Computed values

According to PBEsol, cubic Ti-Ta-Fe-Rh compound TiTaFeRh in F4̄3m has a C12 of 192.8 GPa, a C44 of 64.41 GPa, a highest spin moment of any atom of 1.301 μB, a Poisson's ratio (Hill) of 0.392, a longitudinal sound speed in the polycrystalline material of 5.011 km s⁻¹ and a transverse elastic wave velocity in the polycrystal of 2.108 km s⁻¹.
According to PBEsol, tetragonal Ta-Fe-Cu compound Ta₂FeCu in P4/mmm has a C12 of 172.3 GPa, a C13 of 204.6 GPa, a C33 of 247.9 GPa, a C44 of 54.44 GPa, a highest spin moment of any atom of 1.167 μB and a Poisson's ratio (Hill) of 0.400.
At the r²SCAN level, tetragonal Mn-Au compound MnAu₂ in I4/mmm shows a C12 of 126.0 GPa, a C13 of 116.6 GPa, a C33 of 184.2 GPa, a C44 of 58.10 GPa, a highest spin moment of any atom of 4.223 μB and a Poisson's ratio (Hill) of 0.380. In the lab, MnAu2 (I4/mmm) shows an ordered moment of 3.04 μB (tetragonal, for Mn, 290 K).